Computed values

Compound	Symmetry	Theory	Result
tetragonal AgBiOSe	P4/nmm	r2SCAN+D3(BJ)	unit cell volume (Z = 2) 149.6 Å³
tetragonal Ta2Ru4NiIr	P4/mmm	DFT-PBEsol	unit cell volume 112.0 Å³; number of atoms in the cell 8; volume per atom 14.00 Å³